Computed values

[GGA-PBEsol] VIn₃Ga in R3̄m, No. 166: volume of the unit cell (hexagonal axes) = 345.3 Å³, number of formula units Z = 3
[rMS-RPBEl] Mg₃SeTe₂ in Cm, No. 8: volume of the unit cell = 386.6 Å³, number of atoms in the cell = 12, volume per atom = 32.22 Å³
[MACE-MPA-0 (machine-learned potential)] calcium disulfide in Immm, No. 71: volume of the unit cell = 142.4 Å³, number of atoms in the cell = 6, volume per atom = 23.73 Å³
[SCAN] ordered In₀.₅Ga₀.₅S in P4/mmm, No. 123: volume of the unit cell = 80.46 Å³, number of atoms in the cell = 4
[DFT-LDA] La₂PdCuGe₂ in P6̄m2, No. 187: volume of the unit cell = 127.9 Å³, number of atoms in the cell = 6
[PET-MAD-S 1.6 (machine-learned potential)] W₂MoPd in P4/mmm, No. 123: volume of the unit cell = 62.32 Å³, number of atoms in the cell = 4
[r2SCAN+rVV10] K₄Li₃As₇Te₇O₄₂ in P3, No. 143: volume of the unit cell = 871.3 Å³, number of atoms in the cell = 63
[PET-MAD (a learned potential that was trained on r2SCAN), at its own relaxed structure and not DFT's] lithium oxide in Fm3̄m, No. 225: volume of the unit cell = 95.64 Å³, number of atoms in the cell = 12, volume per atom = 7.970 Å³
[GGA-PBEsol] Be₂HgZnS₄ in Cm, No. 8: volume of the unit cell = 286.8 Å³, number of formula units Z = 2
[r2SCAN+rVV10] RbBiGe₂Cl₈ in P1̄, No. 2: volume of the unit cell = 363.6 Å³, number of atoms in the cell = 12, volume per atom = 30.30 Å³
[r²SCAN] K₃YOs₂O₉ in P3̄m1, No. 164: volume of the unit cell = 195.8 Å³, number of atoms in the cell = 15, volume per atom = 13.05 Å³
[GGA-PBEsol] HfOTe in P4/nmm, No. 129: volume of the unit cell (Z = 2) = 114.8 Å³
[HSE] Sn₄O in Pm3̄m, No. 221: volume of the unit cell (Z = 1) = 115.7 Å³
[GGA-PBE] DyRh₂Si₂ in I4/mmm, No. 139: volume of the unit cell = 164.3 Å³, number of atoms in the cell = 10
[SevenNet-l3i5 (machine-learned potential)] ZrCo₂P₂ in P3̄m1, No. 164: volume of the unit cell (5 atoms) = 70.24 Å³, volume per atom = 14.05 Å³
[BLYP] body-centered cubic tantalum: volume of the unit cell (2 atoms) = 37.89 Å³
[r2SCANh] Ca4AsCl5 in Cmmm: volume of the unit cell (Z = 2) = 554.4 Å³
[r2SCAN+rVV10] Rh2I5Br in Cm: volume of the unit cell (16 atoms) = 505.5 Å³
[HSE] K₂(ClF₄)(HF₂) in C2/m, No. 12: volume of the unit cell = 317.0 Å³, number of formula units Z = 2
[GGA-PBEsol] ScPd₂Cd in Fm3̄m, No. 225: volume of the unit cell (16 atoms) = 269.8 Å³
[r²SCAN] ScHfP₂ in C2/m, No. 12: volume of the unit cell = 145.9 Å³, number of formula units Z = 2
[optB88-vdW] tetragonal indium monotelluride: volume of the unit cell (16 atoms) = 549.1 Å³
[r²SCAN] InAlNSb in P3m1, No. 156: volume of the unit cell = 86.29 Å³, number of formula units Z = 1
[GGA-PBEsol] Pb₅SSe₂Te₂ in R3m, No. 160: volume of the unit cell (hexagonal axes) = 891.6 Å³, number of formula units Z = 3, volume per atom = 29.72 Å³
[r²SCAN] TiTa₂Cr in P4/mmm, No. 123: volume of the unit cell (4 atoms) = 64.43 Å³
[GGA-PBE] LuFe₃Co₂ in P6/mmm, No. 191: volume of the unit cell = 84.36 Å³, number of formula units Z = 1
[GGA-PBEsol] BeZnS₂ in Cm, No. 8: volume of the unit cell = 133.5 Å³, number of formula units Z = 2
[r²SCAN] ThGeTe in I4/mmm, No. 139: volume of the unit cell (Z = 4) = 329.2 Å³
[GGA-PBEsol] SbAlP₂ in P3m1, No. 156: volume of the unit cell = 101.1 Å³, number of formula units Z = 1
[r²SCAN] Li₄B₃C₉ in Amm2, No. 38: volume of the unit cell (32 atoms) = 255.0 Å³
[PET-OMat-S (machine-learned potential)] Lu₂Co₃Si₅ in Ibam, No. 72: volume of the unit cell (Z = 4) = 575.3 Å³, volume per atom = 14.38 Å³
[r²SCAN] Sn₂Cd₃SSe₄ in Imm2, No. 44: volume of the unit cell (20 atoms) = 632.0 Å³, volume per atom = 31.60 Å³